First-principles data

SeF (P1) / r2SCAN+rVV10 / pressure derivative of the band gap: -59.7 meV/GPa / calculated band gap volume deformation potential: 0.74 eV / calculated direct-gap volume deformation potential aV: 0.63 eV / bulk modulus: 12.4 GPa
GeS (P6₃mc) / r2SCAN+rVV10 / hull distance: 85 meV per atom / atomization energy per atom: 3.78 eV/atom / volumetric mass density: 3.70 g/cm³ [measured: GeS (Pnma): cohesive energy = 715 kJ/mol (heats of formation); GeS (amorphous): density = 3.31 g/cm³]
tetragonal CdZnTe₂(112) [zincblende (110)] on cubic CdSe(110), fit 2 / r2SCAN+rVV10 / work of separation: 0.88 J/m² / minimum distance across the interface: 2.45 Å / interface dipole potential step: 0.01 eV
Au₁₁CaGe (C2/m) / r2SCAN / avg. Bader charge (Ca): 1.55 e / avg. Bader charge (Au): -0.19 e / avg. Bader charge (Ge): 0.56 e